| formula | symmetry | system | functional | result |
|---|---|---|---|---|
| monoclinic Ba3AgI2 | #12 | - | r2SCAN+rVV10 | ΔEf -1.1 eV atom⁻¹ |
| monoclinic Pd7PtIn2Al2 | #6 | (001) surface plane | r²SCAN | surface energy per unit area 1.5 J/m2 |